Ba2LuPO6 (space group Fm-3m) was studied in PBEsol, where its unit cell volume equals 496.9 Å³, its number of formula units Z equals 4 and its volume per atom equals 12.42 Å³.